First-principles data

r²SCAN gives Ti6RuSn2 [P-62m, No. 189] a total magnetic moment per atom of 0.00 Bohr magnetons per atom.
r²SCAN predicts that orthorhombic NiGe [Pnma] has a total magnetic moment per atom of 0.00 Bohr magnetons per atom.
r²SCAN predicts that Ni43Au14Al2 [P-3] (remark: the magnetic order is undecided) has a total magnetic moment per atom of 0.52 Bohr magnetons per atom.
r2SCAN+rVV10 predicts that RbPuSn2F8 [P2/m, No. 10] has a total magnetic moment per atom of 0.42 Bohr magnetons per atom.
r²SCAN predicts that Mo6FeRh3N2 [P2_1, No. 4] has a total magnetic moment per atom of 0.33 Bohr magnetons per atom.
r²SCAN gives MoSn15Ge8Si8 [C2, No. 5] a total magnetic moment per atom of 0.00 Bohr magnetons per atom.
r2SCAN+rVV10 predicts that SiSe2 [I-42d, No. 122] has a total magnetic moment per atom of 0.00 Bohr magnetons per atom.
GGA-PBEsol predicts that Ca6Fe2O [Fm-3m, No. 225] has a total magnetic moment per atom of 0.46 Bohr magnetons per atom.